* C₃₄H₄₄ (P-1, no. 2): HSE06+D3 maximum first-shell bond length around hydrogen 1.098 Å
* C16H11N3 (P-1): HSE06+D3 maximum first-shell bond length around hydrogen 1.084 Å